Calculated properties

TlErSe2 [R-3m]
functional: r2SCAN + SOC
thermopower of the undoped material at 900 K assuming DOS-proportional scattering: 711 uV/K

GdZnAsO [P4/nmm, tetragonal], (102) face, ZnO-terminated, with As beneath
functional: DFT-r2SCAN
outward relaxation of surface Zn atoms relative to the slab center: -0.25 Å
outward relaxation of surface O atoms relative to the slab center: -0.10 Å

Cd2Hg4SeS5 [P1]
functional: BLYP+D3
remark: doubtful: it includes the strain energy of another functional's geometry
formation energy referenced to the Cc phases of CdHg2Se3 and CdHg2S3: 1.830 meV/atom

double perovskite Sr2InNbO6 [P21/c, monoclinic], strontium on the indium site
functional: r2SCAN with HSE06 band edges
remark: further charges may be stable
number of singly occupied orbitals in the +1 charge state: 0.00
number of singly occupied orbitals in the 0 charge state: 1
number of singly occupied orbitals in the -1 charge state: 0.00

In2Al2N3As [Cmm2]
functional: DFT-PBEsol
softest optical mode frequency at q = 0 (negative if unstable): 85.33 1/cm

CaCuScTe2S [Cmcm, orthorhombic]
functional: DFT-r2SCAN
ratio of bulk modulus to shear modulus: 1.69
longitudinal sound velocity: 4.39 km/s
transverse wave speed c_T: 2.52 km/s
average elastic wave velocity v_m: 2.80 km/s
T_D: 291 K
κ_ph,min: 0.64 W/(m·K)

BaCu3Zn2 [P6/mmm, hexagonal]
functional: DFT-r2SCAN
volume-normalised absorption cross-section of a small spherical particle in water over 400–700 nm: 27 μm²/μm³
volume-normalised absorption cross-section of a small spherical particle in water over 700–1350 nm: 3.0 μm²/μm³

AgIn5S8 [F-43m], at 300 K
functional: DFT-r2SCAN
upper cut-off frequency enclosing 50% of the integrated spectral thermal conductivity κ(ω): 29 1/cm
upper cut-off frequency enclosing 90% of the integrated spectral thermal conductivity κ(ω): 106 1/cm

Sc6Pd5Ag [Immm, orthorhombic]
functional: DFT-r2SCAN
position of the reflectivity dip: 460 nm
minimum reflectance of the dip: 22 %

RhIr5 [Cmmm, orthorhombic]
functional: DFT-r2SCAN
interband part of Im ε(ω) at a photon energy of 3 eV: 17
interband part of Im ε(ω) at a photon energy of 5 eV: 5.1

Ti6Mn5Fe [Immm, orthorhombic]
functional: DFT-r2SCAN
saturation magnetic polarisation J_s: 0.35 T
spin polarization ratio at the Fermi level: -67 %

hexagonal BN(0001)/GaSb(110)
functional: r2SCAN+rVV10
work per unit area to separate the interface into two free surfaces: 0.23 J m⁻²
shortest interatomic distance across the interface: 3.55 Å
dipole potential step across the interface: -0.21 eV

Y2NiIr3 [R-3m, rhombohedral]
functional: DFT-r2SCAN
orbital-resolved DOS at E_F for Y 4d (eV⁻¹ per Y atom): 0.39
orbital-resolved DOS at E_F for Ni 3d (eV⁻¹ per Ni atom): 0.77
orbital-resolved DOS at E_F for Ir 5d (eV⁻¹ per Ir atom): 0.62

Sr6Te5Se [C2/m, monoclinic]
functional: r2SCAN+rVV10
ratio of bulk modulus to shear modulus: 1.56
longitudinal sound velocity: 3.83 km/s
transverse wave speed c_T: 2.25 km/s
average elastic wave velocity v_m: 2.50 km/s
T_D: 225 K
κ_ph,min: 0.43 W/(m·K)

CsSnI3 [Pnma], on the r2SCAN+rVV10 structure
functional: LC-ωPBE
remark: it relaxed far from the starting structure
computed energy band gap: 4.70 eV

AgZnGaTe3 [Cm], (100) surface
functional: r2SCAN+rVV10
remark: may be polar
E_surf: 0.48 J m⁻²

BaPtZn [P63/mmc, hexagonal]
functional: DFT-r2SCAN
average volume per atom: 26.1 A^3/atom

CaCo2Ni2 [I4/mmm, tetragonal]
functional: DFT-r2SCAN
largest atomic magnetic moment: 1.94 μ_B
saturation magnetic polarisation J_s: 0.77 T
absolute spin polarisation at the Fermi level: 62 %
energy of the lowest non-ferromagnetic order relative to the ferromagnetic state: 32 meV per magnetic atom

Na2Ti2O5 [C2/m, monoclinic]
functional: DFT-PBEsol
softest optical mode frequency at q = 0 (negative if unstable): -61.02 1/cm
relative permittivity ε_r (electronic contribution, averaged over directions): 3.688
directionally averaged long-wavelength refractive index: 1.920

MgSn2O3 [C2/m, monoclinic]
functional: HSE06+D3
shortest Mg nearest-neighbour distance: 2.006 Å
longest Mg bond length in the first coordination shell: 2.007 Å

Ba3In2O5F2 [I4/mmm, tetragonal], conduction electrons
functional: HSE06 + SOC
thermopower S with 1e+18 carriers/cm³ at 900 K: -523 uV/K
thermopower S with 1e+19 carriers/cm³ at 900 K: -326 uV/K
thermopower S with 1e+20 carriers/cm³ at 900 K: -143 uV/K

CsRbGeO2S [C2/m, monoclinic]
functional: DFT-r2SCAN
energy offset between the first and second valence bands: 0.10 eV

Sc5Ga2Bi [I4/mcm, tetragonal]
functional: DFT-r2SCAN
m(Bi): -0.04 μ_B

Cs2BaNpF8 [I-4m2, tetragonal]
functional: DFT-r2SCAN
saturation magnetic polarisation J_s: 0.14 T